First-principles data

Task: estimate the DFT-PBEsol result for ordered Pd2In0.5Ga0.5Al2 (C2/m, #12).
Answer: volume of the unit cell 331.0 Å³, number of atoms in the cell 20 and volume per atom 16.55 Å³

Q: What does HISS give for PtAl4Ga (P4/mmm, #123)?
A: The volume of the unit cell is 105.3 Å³ and the number of atoms in the cell is 6.

Task: estimate the r2SCAN+U result for perovskite CaCrO3.
Answer: volume of the unit cell 209.8 Å³ and number of formula units Z 4

Q: What does DFT (r2SCAN) give for Ta4Ni4Ir5 (I4/m, #87)?
A: The volume of the unit cell is 370.8 Å³ and the number of formula units Z is 2.

Task: estimate the HSEsol result for SrMgAg2Si2 (P-3m1, #164).
Answer: volume of the unit cell 121.4 Å³ and number of formula units Z 1

Task: estimate the GAM result for NaLi2Ta3O6 (Cm).
Answer: volume of the unit cell 252.1 Å³ and number of formula units Z 2

Q: What does DFT (r2SCAN) give for ZrTe3O8 (Ia-3, #206)?
A: The volume of the unit cell is 1477 Å³ and the number of atoms in the cell is 96.

Q: What does PET-OMAD-S (machine-learned potential) give for MgCdHg3Te5 (Imm2)?
A: The volume of the unit cell is 685.7 Å³, the number of formula units Z is 2 and the volume per atom is 34.28 Å³.

Task: estimate the optPBE-vdW result for LaIrGe (P-6m2).
Answer: volume of the unit cell (3 atoms) 68.30 Å³

Q: What does r2SCAN+rVV10 give for WMoN4 (Pmmn)?
A: The volume of the unit cell is 113.2 Å³ and the number of formula units Z is 2.

Task: estimate the r2SCAN+U result for Na5Co2O5 (C2/c).
Answer: volume of the unit cell 1309 Å³ and number of formula units Z 8

Task: estimate the DFT-PBE result for PtBe (Cmcm, #63).
Answer: volume of the unit cell (Z = 4) 93.20 Å³

Task: estimate the DFT (r2SCAN) result for TiTaPt2Al4 (Pmm2).
Answer: volume of the unit cell 123.5 Å³, number of atoms in the cell 8 and volume per atom 15.43 Å³

Task: estimate the DFT-PBEsol result for ordered Ga0.5Al0.5N (P3m1, #156).
Answer: volume of the unit cell 43.77 Å³ and number of atoms in the cell 4

Q: What does DFT-PBEsol give for Sr6SSe3Te2 (C2/m, #12)?
A: The volume of the unit cell is 751.1 Å³ and the number of atoms in the cell is 24.

Task: estimate the MACE-MPA-0 (machine-learned potential) result for Ta2WCN2 (Amm2, #38).
Answer: volume of the unit cell (Z = 2) 128.2 Å³ and volume per atom 10.69 Å³

Q: What does DFT (r2SCAN) give for cubic Pt3Al?
A: The volume of the unit cell is 58.80 Å³ and the number of formula units Z is 1.

Task: estimate the PET-OMat-S (machine-learned potential) result for Al2PN (P-4m2, #115).
Answer: volume of the unit cell (Z = 1) 60.19 Å³ and volume per atom 15.05 Å³

Task: estimate the hybrid DFT (HSE06) result for Gd6TeO12 (R-3, #148).
Answer: volume of the unit cell (hexagonal axes) 808.8 Å³ and number of formula units Z 3

Task: estimate the r2SCAN+rVV10 result for Be2HfS4 (P-3m1, #164).
Answer: volume of the unit cell (Z = 1) 130.5 Å³

Task: estimate the vdW-DF-C09 result for LiBiS2 (P4/mmm, #123).
Answer: volume of the unit cell (Z = 1) 86.86 Å³

Q: What does DFT (LDA) give for TiRuZnSn (I-4m2)?
A: The volume of the unit cell is 120.9 Å³ and the number of atoms in the cell is 8.

Task: estimate the DFT (r2SCAN) result for TcMn2Fe (Pmmm).
Answer: volume of the unit cell 54.04 Å³ and number of formula units Z 1

Q: What does PBE+U give for Mn3Ni2VO8 (C2/m, #12)?
A: The volume of the unit cell (56 atoms) is 633.4 Å³.

Task: estimate the PBE+D3(BJ) result for β-divanadium pentoxide.
Answer: volume of the unit cell 162.9 Å³ and number of atoms in the cell 14

Q: What does PET-OMAD-S (machine-learned potential) give for ordered In0.25Al0.75P (I-42m, #121)?
A: The volume of the unit cell (16 atoms) is 344.8 Å³.

Q: What does r2SCAN+rVV10 give for Sn4Se3I2 (P-3m1)?
A: The volume of the unit cell (9 atoms) is 279.4 Å³.

Task: estimate the DFT (r2SCAN) result for Zr4Co2In5 (P2/m, #10).
Answer: volume of the unit cell (11 atoms) 223.3 Å³

Q: What does DFT (r2SCAN) give for VRh2Ir8 (C2/m, #12)?
A: The volume of the unit cell is 307.6 Å³, the number of atoms in the cell is 22 and the volume per atom is 13.98 Å³.

Q: What does DFT-PBEsol give for CaGa2Se4 (Cccm)?
A: The volume of the unit cell is 684.6 Å³, the number of formula units Z is 4 and the volume per atom is 24.45 Å³.

Task: estimate the DFT-PBEsol result for VMnFeAl (F-43m, #216).
Answer: volume of the unit cell (16 atoms) 183.9 Å³

Task: estimate the DFT-PBEsol result for GaB2NAs2 (P3m1, #156).
Answer: volume of the unit cell (6 atoms) 78.01 Å³